- monoclinic ZrRb2CsCl8 (space group P2/m): r2SCAN+rVV10 E_hull 48 meV/atom, energy of cohesion 3.72 eV atom⁻¹, density 3.15 g/cm³
- ZnBrCl (space group Pmm2): r2SCAN+rVV10 E_hull 8 meV/atom, energy of cohesion 2.70 eV atom⁻¹, density 3.85 g/cm³
- rhombohedral C9H27Si3Sn (space group R32): r2SCAN+rVV10 E_hull 64 meV/atom, energy of cohesion 3.95 eV atom⁻¹, density 1.23 g/cm³, ΔH_f (incl. SOC) -0.190 eV atom⁻¹
- monoclinic FeS2C2N2 (space group C2/m): r2SCAN+rVV10 E_hull 365 meV/atom, energy of cohesion 5.05 eV atom⁻¹, density 2.49 g/cm³
- rhombohedral Tc2NiBa4O12 (space group R-3m): r2SCAN+U E_hull 0.0 meV/atom, density 6.42 g/cm³
- monoclinic NbTl2Br4Cl2 (space group C2/m): r2SCAN+rVV10 E_hull 2 meV/atom, energy of cohesion 3.41 eV atom⁻¹, density 5.66 g/cm³, ΔH_f (incl. SOC) -1.144 eV atom⁻¹
- orthorhombic WLa2C3 (space group Cmce): r²SCAN E_hull 0.0 meV/atom, energy of cohesion 6.73 eV atom⁻¹, density 7.53 g/cm³, ΔH_f (incl. SOC) -0.280 eV atom⁻¹
- monoclinic PtSrBa6 (space group C2/m): r²SCAN E_hull 72 meV/atom, energy of cohesion 2.69 eV atom⁻¹, density 3.86 g/cm³, ΔH_f (incl. SOC) -0.214 eV atom⁻¹
- trigonal HfNiCl6 (space group P-31c): r2SCAN+U+rVV10 E_hull 0.0 meV/atom, density 3.89 g/cm³, ΔH_f (incl. SOC) -1.690 eV atom⁻¹
- Cs2RbTl3Cl6 (space group C2/m): r2SCAN+rVV10 E_hull 42 meV/atom, energy of cohesion 3.17 eV atom⁻¹, density 4.59 g/cm³, ΔH_f (incl. SOC) -1.681 eV atom⁻¹
- hexagonal NiZnOS (space group P63mc): r²SCAN E_hull 264 meV/atom, energy of cohesion 3.79 eV atom⁻¹, density 5.22 g/cm³
- RbNaSrBr4 (space group P21/m): r2SCAN+rVV10 E_hull 93 meV/atom, energy of cohesion 3.45 eV atom⁻¹, density 3.45 g/cm³
- monoclinic VMgRbBr6 (space group C2): r2SCAN+U+rVV10 E_hull 39 meV/atom, density 3.59 g/cm³
- cubic CdRb2GeCl6 (space group Fm-3m): r2SCAN+rVV10 E_hull 42 meV/atom, energy of cohesion 3.15 eV atom⁻¹, density 3.37 g/cm³
- monoclinic ZrCdK2Se4 (space group P2/m): r2SCAN+rVV10 E_hull 18 meV/atom, energy of cohesion 3.85 eV atom⁻¹, density 4.64 g/cm³
- SrBr2·2H2O (space group C2/c): r²SCAN E_hull 0.0 meV/atom, energy of cohesion 3.70 eV atom⁻¹, density 3.48 g/cm³
- CsCdInBr4 (space group P21/m): r2SCAN+rVV10 E_hull 52 meV/atom, energy of cohesion 2.76 eV atom⁻¹, density 4.54 g/cm³
- C13H16AgClN2 (space group P-1): r2SCAN+rVV10 E_hull 175 meV/atom, energy of cohesion 4.68 eV atom⁻¹, density 1.77 g/cm³
- La4Ti2O4Se5 (space group Cmc21): r²SCAN E_hull 0.0 meV/atom, energy of cohesion 6.08 eV atom⁻¹, density 5.94 g/cm³
- CsNaAg2Se2 (space group P-3m1): r2SCAN+rVV10 E_hull 22 meV/atom, energy of cohesion 3.04 eV atom⁻¹, density 5.62 g/cm³
- Na2CdUS4 (space group P2/m): r²SCAN E_hull 36 meV/atom, energy of cohesion 4.02 eV atom⁻¹, density 4.87 g/cm³
- triclinic C6H12N5NaO5 (space group P-1): r2SCAN+rVV10 E_hull 233 meV/atom, energy of cohesion 4.40 eV atom⁻¹, density 1.61 g/cm³
- rhombohedral PaSbH2 (space group R-3m): r²SCAN E_hull 0.0 meV/atom, energy of cohesion 3.91 eV atom⁻¹, density 9.98 g/cm³, ΔH_f (incl. SOC) -0.532 eV atom⁻¹
- trigonal PdLi2Rb3F9 (space group P-3m1): r²SCAN E_hull 18 meV/atom, energy of cohesion 3.77 eV atom⁻¹, density 4.05 g/cm³
- orthorhombic AlSr11Sb9 (space group Iba2): r2SCAN+rVV10 E_hull 0.0 meV/atom, energy of cohesion 3.62 eV atom⁻¹, density 4.88 g/cm³, ΔH_f (incl. SOC) -1.221 eV atom⁻¹
- trigonal SbTeCl (space group P3m1): r2SCAN+rVV10 E_hull 4 meV/atom, energy of cohesion 2.76 eV atom⁻¹, density 5.06 g/cm³, ΔH_f (incl. SOC) -0.546 eV atom⁻¹
- rhombohedral NpSc3Li4Se8 (space group R-3m): r²SCAN E_hull 22 meV/atom, energy of cohesion 4.48 eV atom⁻¹, density 4.94 g/cm³, ΔH_f (incl. SOC) -1.771 eV atom⁻¹
- monoclinic Be2CsP3O10 (space group C2/c): r²SCAN E_hull 0.0 meV/atom, energy of cohesion 5.56 eV atom⁻¹, density 3.03 g/cm³
- monoclinic VZn2IO7 (space group Pc): r²SCAN E_hull 0.0 meV/atom, energy of cohesion 4.15 eV atom⁻¹, density 4.90 g/cm³, ΔH_f (incl. SOC) -1.528 eV atom⁻¹
- monoclinic Ag3SiF7 (space group Cm): r²SCAN E_hull 26 meV/atom, energy of cohesion 3.97 eV atom⁻¹, density 5.65 g/cm³
- triclinic AgYb3O6 (space group P-1): r²SCAN E_hull 0.0 meV/atom, energy of cohesion 5.24 eV atom⁻¹, density 9.31 g/cm³, ΔH_f (incl. SOC) -2.681 eV atom⁻¹
- NaScCl4 (space group C2/c): r2SCAN+rVV10 E_hull 27 meV/atom, energy of cohesion 4.13 eV atom⁻¹, density 2.30 g/cm³